Simulation summary

HSE06 gives K₂BeO₂ (I4/mmm) a volume of the unit cell (10 atoms) of 185.1 Å³. PET-OMat-S (machine-learned potential) predicts that Ni₃CuAl₄ (Pmmm) has a volume of the unit cell (8 atoms) of 98.23 Å³. PBEsol predicts that Cu₂MoWO₇ (P-1) has a volume of the unit cell of 264.4 Å³ and a number of formula units Z of 2. r2SCAN predicts that Ba₃AlSb₂O₉ (P-3m1) has a volume of the unit cell (Z = 1) of 202.3 Å³.